the study of a defect (r2SCAN, against HSE06's band edges) predicts that interstitial H in CdBe2Se3 (Fdd2) has a defect formation energy at mid-gap under the most favorable growth conditions of 2.00 eV.

PET-OMat-S (machine-learned potential) gives cubic perovskite BaMoO3 (Pm-3m) (+1% uniaxial strain along [001]) a lowest Γ-point phonon frequency excluding acoustic modes (imaginary reported as negative) of 125.3 1/cm.

r2SCAN+rVV10 with HSE06 band edges predicts that the Cu<sub>2</sub>O(111) [Pn-3m]/6H SiC(0001)B interface has a valence band lineup (film measured from the substrate) of 0.17 eV and a conduction band lineup (film measured from the substrate) of -0.79 eV.

r2SCAN predicts that Rh<sub>4</sub>Sn<sub>3</sub>Y (R-3m, #166) (remark: metallic, and in good metals electrons carry most of the heat) has a ratio of bulk modulus to shear modulus of 3.19, a longitudinal speed of sound of 4.24 km s⁻¹, a transverse wave speed c<sub>T</sub> of 1.99 km s⁻¹, a Debye-averaged speed of sound of 2.24 km s⁻¹, a Debye temperature θ<sub>D</sub> of 255 K and an amorphous limit of the lattice thermal conductivity of 0.67 W m⁻¹ K⁻¹.

r2SCAN gives O3-NaO<sub>2</sub>Sc a calculated density of 3.58 g/cm^3, a formation energy ΔE<sub>cp</sub> relative to the most competing phases of -196 meV/atom and an E<sub>coh</sub> per atom of 5.81 eV/atom.

r2SCAN+U predicts that Cu<sub>2</sub>MoO<sub>5</sub> (I4<sub>1</sub>/a, #88) has an atomic volume of 11.8 Å³/atom.

HSE06 gives Sr-site Ni (NiSr) in β-CN<sub>2</sub>Sr a (+/0) thermodynamic transition level above the valence band edge of 0.11 eV, a donor ionization energy (+/0) of 4.28 eV, an acceptor ionization energy (0/-) of 2.75 eV, a (0/-) thermodynamic transition level below the conduction band edge of 1.63 eV, a (-/2-) thermodynamic transition level above the valence band edge of 4.27 eV and a (-/2-) thermodynamic transition level below the conduction band edge of 0.11 eV.

r2SCAN gives Al<sub>3</sub>Zn<sub>13</sub> (Amm2, #38) an absorptive part of the interband relative permittivity at 0.5 eV of 110, an absorptive part of the interband relative permittivity at 0.75 eV of 65, an absorptive part of the interband relative permittivity at 1 eV of 56, an absorptive part of the interband relative permittivity at 1.25 eV of 59, an absorptive part of the interband relative permittivity at 1.5 eV of 60 and an absorptive part of the interband relative permittivity at 2 eV of 36.